{"compound": "orthorhombic Sm2Cu3As3", "space_group": "Pnma", "method": "DFT (r2SCAN)", "E_hull [meV/atom]": 21, "DOS at E_F [per eV per atom]": 0.06, "band-structure Sommerfeld coefficient γ_band [mJ/(mol K²)]": 1.04, "theoretical density [g/cc]": 7.93}
{"compound": "tetragonal La5Cu2Sn", "space_group": "I4/mcm", "method": "DFT (r2SCAN)", "E_hull [meV/atom]": 22, "E_coh [eV per atom]": 4.18, "DOS at E_F [per eV per atom]": 0.95, "band-structure Sommerfeld coefficient γ_band [mJ/(mol K²)]": 17.92, "theoretical density [g/cc]": 6.60, "E_form (SOC) [eV per atom]": -0.342}
{"compound": "cubic ScMg3Pd2", "space_group": "Fd-3m", "method": "DFT (r2SCAN)", "E_hull [meV/atom]": 0.0, "E_coh [eV per atom]": 3.48, "DOS at E_F [per eV per atom]": 0.66, "band-structure Sommerfeld coefficient γ_band [mJ/(mol K²)]": 9.36, "theoretical density [g/cc]": 4.82}
{"compound": "tetragonal AuGaAl", "space_group": "P4/nmm", "method": "DFT (r2SCAN)", "E_hull [meV/atom]": 0.0, "E_coh [eV per atom]": 3.64, "DOS at E_F [per eV per atom]": 0.31, "band-structure Sommerfeld coefficient γ_band [mJ/(mol K²)]": 2.19, "theoretical density [g/cc]": 8.84, "E_form (SOC) [eV per atom]": -0.393}
{"compound": "cubic BaNi4Si12", "space_group": "Im-3", "method": "DFT (r2SCAN)", "E_hull [meV/atom]": 250, "E_coh [eV per atom]": 4.59, "DOS at E_F [per eV per atom]": 0.37, "band-structure Sommerfeld coefficient γ_band [mJ/(mol K²)]": 14.8, "theoretical density [g/cc]": 4.36}
{"compound": "monoclinic Ca2Co3Ga9", "space_group": "C2/c", "method": "DFT (r2SCAN)", "E_hull [meV/atom]": 35, "E_coh [eV per atom]": 3.47, "DOS at E_F [per eV per atom]": 0.38, "band-structure Sommerfeld coefficient γ_band [mJ/(mol K²)]": 12.5, "theoretical density [g/cc]": 6.70}
{"compound": "orthorhombic Ac2Ag2In", "space_group": "Cmmm", "method": "DFT (r2SCAN)", "E_hull [meV/atom]": 15, "E_coh [eV per atom]": 3.46, "DOS at E_F [per eV per atom]": 0.59, "band-structure Sommerfeld coefficient γ_band [mJ/(mol K²)]": 7.00, "theoretical density [g/cc]": 8.79, "E_form (SOC) [eV per atom]": -0.424}
{"compound": "InSbTe3", "space_group": "P21/m", "method": "r²SCAN+rVV10", "E_hull [meV/atom]": 13, "E_coh [eV per atom]": 2.85, "DOS at E_F [per eV per atom]": 0.08, "band-structure Sommerfeld coefficient γ_band [mJ/(mol K²)]": 1.00, "theoretical density [g/cc]": 6.36, "E_form (SOC) [eV per atom]": -0.255}
{"compound": "Zr2IrPt5", "space_group": "Pbam", "method": "DFT (r2SCAN)", "E_hull [meV/atom]": 10, "E_coh [eV per atom]": 6.92, "DOS at E_F [per eV per atom]": 0.40, "band-structure Sommerfeld coefficient γ_band [mJ/(mol K²)]": 7.60, "theoretical density [g/cc]": 17.4, "E_form (SOC) [eV per atom]": -1.027}
{"compound": "tetragonal GdPtSi", "space_group": "I4_1md", "method": "DFT (r2SCAN)", "E_hull [meV/atom]": 0.0, "E_coh [eV per atom]": 6.02, "DOS at E_F [per eV per atom]": 0.52, "band-structure Sommerfeld coefficient γ_band [mJ/(mol K²)]": 3.69, "theoretical density [g/cc]": 10.32, "E_form (SOC) [eV per atom]": -1.225}
{"compound": "triclinic Ni2RuSe4", "space_group": "P-1", "method": "DFT (r2SCAN)", "E_hull [meV/atom]": 74, "E_coh [eV per atom]": 4.02, "DOS at E_F [per eV per atom]": 0.54, "band-structure Sommerfeld coefficient γ_band [mJ/(mol K²)]": 8.96, "theoretical density [g/cc]": 7.34}
{"compound": "Ti4AuGaC2", "space_group": "P-6m2", "method": "DFT (r2SCAN)", "E_hull [meV/atom]": 27, "E_coh [eV per atom]": 5.82, "DOS at E_F [per eV per atom]": 0.58, "band-structure Sommerfeld coefficient γ_band [mJ/(mol K²)]": 10.88, "theoretical density [g/cc]": 7.29, "E_form (SOC) [eV per atom]": -0.796}
{"compound": "La3GaC", "space_group": "C2/m", "method": "DFT (r2SCAN)", "E_hull [meV/atom]": 57, "E_coh [eV per atom]": 4.81, "DOS at E_F [per eV per atom]": 0.54, "band-structure Sommerfeld coefficient γ_band [mJ/(mol K²)]": 6.35, "theoretical density [g/cc]": 6.08}
{"compound": "trigonal Ba2Mg12Ga7", "space_group": "P-3", "method": "DFT (r2SCAN)", "E_hull [meV/atom]": 21, "E_coh [eV per atom]": 2.36, "DOS at E_F [per eV per atom]": 0.45, "band-structure Sommerfeld coefficient γ_band [mJ/(mol K²)]": 22.1, "theoretical density [g/cc]": 3.58}
{"compound": "orthorhombic Sr5Ga2Bi6", "space_group": "Pbam", "method": "r²SCAN+rVV10", "E_hull [meV/atom]": 12, "E_coh [eV per atom]": 3.20, "DOS at E_F [per eV per atom]": 0.07, "band-structure Sommerfeld coefficient γ_band [mJ/(mol K²)]": 2.2, "theoretical density [g/cc]": 6.81, "E_form (SOC) [eV per atom]": -0.807}
{"compound": "orthorhombic SrCuGa2Si", "space_group": "Imm2", "method": "DFT (r2SCAN)", "E_hull [meV/atom]": 41, "E_coh [eV per atom]": 3.60, "DOS at E_F [per eV per atom]": 0.22, "band-structure Sommerfeld coefficient γ_band [mJ/(mol K²)]": 2.60, "theoretical density [g/cc]": 5.61}
{"compound": "orthorhombic Zr5FePt2", "space_group": "Pbam", "method": "DFT (r2SCAN)", "E_hull [meV/atom]": 80, "E_coh [eV per atom]": 6.14, "DOS at E_F [per eV per atom]": 0.96, "band-structure Sommerfeld coefficient γ_band [mJ/(mol K²)]": 18.08, "theoretical density [g/cc]": 9.47, "E_form (SOC) [eV per atom]": -0.585}
{"compound": "Ti6MoGa", "space_group": "P-6m2", "method": "DFT (r2SCAN)", "E_hull [meV/atom]": 130, "E_coh [eV per atom]": 4.65, "DOS at E_F [per eV per atom]": 0.94, "band-structure Sommerfeld coefficient γ_band [mJ/(mol K²)]": 17.76, "theoretical density [g/cc]": 5.68}
{"compound": "Tm2Os3Ga10", "space_group": "P4/mbm", "method": "DFT (r2SCAN)", "remark": "4f levels left out", "E_hull [meV/atom]": 0.0, "DOS at E_F [per eV per atom]": 0.18, "band-structure Sommerfeld coefficient γ_band [mJ/(mol K²)]": 6.5, "theoretical density [g/cc]": 10.87, "E_form (SOC) [eV per atom]": -0.487}
{"compound": "Co3PdAl4", "space_group": "P4/mmm", "method": "DFT (r2SCAN)", "E_hull [meV/atom]": 21, "E_coh [eV per atom]": 4.69, "DOS at E_F [per eV per atom]": 0.29, "band-structure Sommerfeld coefficient γ_band [mJ/(mol K²)]": 5.44, "theoretical density [g/cc]": 6.68}
{"compound": "Sc2RhGa3", "space_group": "Fmmm", "method": "DFT (r2SCAN)", "E_hull [meV/atom]": 62, "E_coh [eV per atom]": 4.45, "DOS at E_F [per eV per atom]": 0.45, "band-structure Sommerfeld coefficient γ_band [mJ/(mol K²)]": 6.30, "theoretical density [g/cc]": 6.50}
{"compound": "monoclinic Ti4AlSb", "space_group": "C2/m", "method": "DFT (r2SCAN)", "E_hull [meV/atom]": 95, "E_coh [eV per atom]": 4.53, "DOS at E_F [per eV per atom]": 0.68, "band-structure Sommerfeld coefficient γ_band [mJ/(mol K²)]": 9.66, "theoretical density [g/cc]": 5.43, "E_form (SOC) [eV per atom]": -0.381}
{"compound": "hexagonal CaPtZn", "space_group": "P6_3/mmc", "method": "DFT (r2SCAN)", "E_hull [meV/atom]": 61, "E_coh [eV per atom]": 3.88, "DOS at E_F [per eV per atom]": 0.36, "band-structure Sommerfeld coefficient γ_band [mJ/(mol K²)]": 2.55, "theoretical density [g/cc]": 8.02, "E_form (SOC) [eV per atom]": -0.766}
{"compound": "monoclinic MgAu2In", "space_group": "Pm", "method": "DFT (r2SCAN)", "E_hull [meV/atom]": 36, "E_coh [eV per atom]": 3.15, "DOS at E_F [per eV per atom]": 0.32, "band-structure Sommerfeld coefficient γ_band [mJ/(mol K²)]": 3.00, "theoretical density [g/cc]": 11.27, "E_form (SOC) [eV per atom]": -0.423}